## IrCoTa₂Ge₂ (Pmc2₁)
DFT-r2SCAN results
unit-cell volume (12 atoms): 175.9 Å³
volume per atom: 14.66 Å³

## Sn₄Ni₃Au (P2/m)
DFT-PBE results
unit-cell volume: 154.4 Å³
number of atoms in the cell: 8

## AlGa₅Sb₆ (P31m)
PET-OMat-S (machine-learned potential) results
unit-cell volume (Z = 1): 360.9 Å³

## Mn3Fe3GaAs (P-4m2)
DFT-PBEsol results
unit-cell volume: 93.11 Å³
number of formula units Z: 1

## Ti5RuAlC3 (R3m)
DFT-r2SCAN results
unit-cell volume (hexagonal axes): 379.1 Å³
number of atoms in the cell: 30

## Ti₅Co₆Mo (Cmmm)
DFT-r2SCAN results
unit-cell volume (Z = 2): 320.5 Å³
volume per atom: 13.35 Å³

## ZnMgO₂ (Pmn2₁)
DFT-PBEsol results
unit-cell volume: 94.86 Å³
number of formula units Z: 2

## CuLa₄LiO₈ (Cmmm)
DFT (LDA) results
unit-cell volume (28 atoms): 347.8 Å³

## AlMnF₅ (Immm)
DFT-r2SCAN results
unit-cell volume (Z = 2): 170.1 Å³

## TaMnIr6 (P4/mmm)
DFT-r2SCAN results
remark: doubtful
unit-cell volume (8 atoms): 116.1 Å³

## ordered In₀.₄Al₀.₆P₀.₄As₀.₆ (R3m)
MACE-MPA-0+D3(BJ) (machine-learned potential) results
unit-cell volume (hexagonal axes): 710.9 Å³
number of atoms in the cell: 30

## ordered Mg₀.₂₅Cd₀.₂₅Zn₀.₅Se₀.₅S₀.₅ (C2)
vdW-DF2 results
unit-cell volume (16 atoms): 409.2 Å³
volume per atom: 25.58 Å³

## Ir₃Ru₃MoW (Amm2)
r2SCAN+SOC results
unit-cell volume (Z = 2): 226.9 Å³
volume per atom: 14.18 Å³

## Cd4SeTe3 (R3m)
Stillinger-Weber (force field) results
unit-cell volume (hexagonal axes): 776.2 Å³
number of formula units Z: 3

## SnZn4S5 (Imm2)
MACE-MPA-0 (machine-learned potential) results
unit-cell volume (Z = 2): 448.5 Å³

## Cu₂CaSrAs₂ (P3̄m1)
DFT-r2SCAN results
unit-cell volume: 126.1 Å³
number of formula units Z: 1

## MgTe3 (P-421m)
PET-MAD-S 1.6 (machine-learned potential) results
unit-cell volume (8 atoms): 275.7 Å³

## NiNbTi (I4mm)
vdW-DF3-opt2 results
unit-cell volume (6 atoms): 89.59 Å³

## GaTlSSe (C2/m)
r2SCAN+rVV10 results
unit-cell volume: 393.5 Å³
number of formula units Z: 4

## Ca4SnGeTe6 (C2/m)
DFT-HSE06 results
unit-cell volume: 759.5 Å³
number of formula units Z: 2

## Mo₃TiC₂Sn₂ (P3m1)
PET-OMAD-S (machine-learned potential) results
unit-cell volume (8 atoms): 115.4 Å³

## LaTlF₆ (C2)
DFT-PBEsol results
unit-cell volume (48 atoms): 620.2 Å³
volume per atom: 12.92 Å³

## AlGaN₂ (R3m)
DFT-PBE results
unit-cell volume (hexagonal axes): 135.1 Å³
number of formula units Z: 3
volume per atom: 11.26 Å³

## Zn₃Ni₃Si (R3̄m)
DFT-HSE06 results
unit-cell volume (hexagonal axes, 21 atoms): 268.7 Å³
volume per atom: 12.79 Å³

## RuScB₄ (Cmmm)
DFT-r2SCAN results
unit-cell volume (24 atoms): 225.8 Å³

## ordered Mg₀.₄Cd₀.₆Te (I4̄m2)
DFT-PBEsol results
unit-cell volume: 677.8 Å³
number of atoms in the cell: 20

## Fe₂Mn₃Ge₂Si (Ibam)
DFT-r2SCAN results
unit-cell volume: 411.8 Å³
number of atoms in the cell: 32

## Ni₆W₇ (R3̄m)
DFT-PBEsol results
unit-cell volume (hexagonal axes): 508.7 Å³
number of atoms in the cell: 39

## Sr₃GeO (Imma)
DFT-r2SCAN results
unit-cell volume (Z = 4): 514.4 Å³

## ZnHgMg₃Te₅ (R3m)
PET-MAD-S 1.6 (machine-learned potential) results
unit-cell volume (hexagonal axes): 990.4 Å³
number of formula units Z: 3

## TiLuGe₄ (Amm2)
r2SCAN+SOC results
unit-cell volume: 215.3 Å³
number of formula units Z: 2

## Mo₂Si₂Te₇ (C2)
r2SCAN+rVV10 results
unit-cell volume: 1331 Å³
number of atoms in the cell: 44